Simulation summary

We ran hybrid DFT (HSE06) on Cu at an interstitial site in alpha-Al2O3 (space group R-3c) and found that its emission bandwidth at 300 K for electron capture by a center of charge +2 is 0.89 eV. When free carriers (electrons) in ordered SiTe0.5Se1.5 (space group Cm) is calculated with HSE06 + SOC, the maximum PF/τ at 300 K is 3.8 ×10¹⁰ W/(m K² s), the maximum PF/τ at 600 K is 13 ×10¹⁰ W/(m K² s) and the maximum PF/τ at 900 K is 25 ×10¹⁰ W/(m K² s). When La2NTe (space group Cccm) is calculated with r2SCAN+rVV10, the elastic constant C11 is 71.3 GPa, the elastic constant C12 is 30.8 GPa, the elastic constant C13 is 29.6 GPa, the elastic constant C22 is 80.6 GPa, the elastic constant C23 is 20.8 GPa and the elastic constant C33 is 122 GPa. When Y2Co5B2 (space group Cmcm) is calculated with DFT (r2SCAN), the atomic volume is 12.3 Å3/atom. When Ag2Ga7 (space group P-31m) is calculated with DFT (r2SCAN), the ωp is 8.35 eV, the Fermi velocity vF (rms) is 11.4 ×10⁵ m/s, the λ × ρ0 is 8.61 ×10⁻¹⁶ Ω m², the lowest plasma frequency ωp is 7.52 eV, the Drude plasma energy (maximum over directions) is 8.74 eV and the ρλ product along the best axis is 8.09 ×10⁻¹⁶ Ω m². We ran r2SCAN + SOC on NbRuP (space group Pnma) (remark: The undoped crystal's own electrons and holes change the coefficient by 10 μV/K or more up to 10²¹ per cm³ at 300 K, up to 10²¹ at 600 K and up to 10²¹ at 900 K, and the second set's often at heavier doping and lower temperature too. Those values, of which some even have their sign reversed, hang on the overlap, and on giving electrons and holes the same relaxation time. r2SCAN can close a real gap. HSE06 gives these bands no gap) and found that its σc/τ (undoped, 300 K) is 45 ×10¹⁸ per Ω m s, its σc/τ (undoped, 600 K) is 48 ×10¹⁸ per Ω m s and its σc/τ (undoped, 900 K) is 53 ×10¹⁸ per Ω m s. When Au4SnSb3 (space group Pm-3m) is calculated with DFT (r2SCAN), the density of states at the Fermi energy including spin-orbit interaction is 0.42 per eV per atom. When MoCl3 (space group R-3c) is calculated with DFT (LDA) (remark: not the ground state; doubtful: a missing or small moment may come from starting with too little spin, or none), the maximum local spin moment is 0.000 Bohr magnetons. When PdPt2Bi (space group Imma) is calculated with DFT (r2SCAN), the density of electronic states at εF is 0.61 per eV per atom. We ran hybrid DFT (HSE06) on AgNi2O4 (space group R-3m) and found that its max. abs. magnetic moment per Ni atom (within atomic spheres) is 1.22 Bohr magnetons, its max. abs. magnetic moment per O atom (within atomic spheres) is 0.34 Bohr magnetons and its max. abs. magnetic moment per Ag atom (within atomic spheres) is 0.29 Bohr magnetons. We ran DFT (r2SCAN) on HfNbMo2 (space group P4/mmm) and found that its density of states at the Fermi energy including spin-orbit interaction is 1.11 per eV per atom. When NiSnCl6 (space group P-31c) is calculated with r2SCAN+U+rVV10, the average Bader charge of Ni is 1.17 e, the average Bader charge of Sn is 2.13 e and the average Bader charge of Cl is -0.55 e. When NaGe3AsP2 (space group Pmc2_1) is calculated with r2SCAN shifted to the HSE06 gap, the RI at 589 nm (along a) is 3.67, the refractive index n along [010] at λ = 589 nm is 3.45 and the refractive index for 589 nm light polarised parallel to the c-axis is 3.77. We ran r2SCAN+rVV10 on tetragonal BaHfN2 (001) covered by orthorhombic PbZrO3 (001) and found that its work of separation (WoS) is 2.84 J/m², its smallest cross-interface atomic separation is 2.21 Å and its interface dipole Δ is 2.31 eV. We ran PET-OMat-S (machine-learned potential) on ordered InAl0.5Ga0.5BN3 (space group P1) and found that its Voigt–Reuss–Hill shear modulus is 71.08 GPa, its VRH-averaged elastic modulus E is 184.4 GPa, its ν (Hill average) is 0.297, its longitudinal sound velocity vl (polycrystalline) is 6.872 km s⁻¹, its shear sound speed (polycrystalline) is 3.692 km s⁻¹ and its Debye characteristic temperature from elastic data is 544.3 K. We ran r2SCAN+U on AgCoF4 (space group P21/c) and found that its Co–F nearest-neighbor distance is 1.84 Å and its Ag–F nearest-neighbor distance is 2.26 Å. When Se-Ge-Sb-As glass (25 at.% Ge, 17 at.% Sb and 14 at.% As, balance Se) is calculated with r2SCAN+rVV10 (remark: a learned potential made the glass; this method failed its lab check; its conductivities tend to be low), the thermal conductivity (Allen-Feldman, 100 K) is 0.154 W/(m K), the thermal conductivity (Allen-Feldman, 150 K) is 0.163 W/(m K), the thermal conductivity (Allen-Feldman, 200 K) is 0.167 W/(m K), the thermal conductivity (Allen-Feldman, 250 K) is 0.169 W/(m K), the thermal conductivity (Allen-Feldman, 400 K) is 0.171 W/(m K) and the thermal conductivity (Allen-Feldman, 500 K) is 0.172 W/(m K). We ran DFT (r2SCAN) on Ca2Y (space group Cmcm) and found that its atomic volume is 38.8 Å3/atom. We ran DFT (r2SCAN) on the (110) face of MnCo3 (space group P4/mmm) and found that its surface energy σ is 2.61 J/m². We ran DFT (r2SCAN) on marcasite LiO2 (space group Pnnm) (at 300 K) and found that its frequency at 50% cumulative lattice thermal conductivity for 100 nm grains is 136 cm-1 and its frequency at 90% cumulative lattice thermal conductivity for 100 nm grains is 295 cm-1. We ran DFT-PBEsol on the (11-20) face of LaMoN3 (space group R3c) and found that its surface ionization energy is 5.33 eV. When Ti3Si3Mo2Ru4 (space group I4/mmm) is calculated with hybrid DFT (HSE06), the atomic volume is 13.6 Å3/atom. We ran MS0 on Ag2Sb2MnSe6 (space group C2/m) (remark: doubtful: it includes the strain energy of another functional's geometry) and found that its formation energy from the elements is -0.24 eV atom⁻¹. We ran r2SCAN+rVV10 on C12H8Hg2I4N6 (space group P-1) and found that its energy separation between the two highest valence bands is 0.25 eV.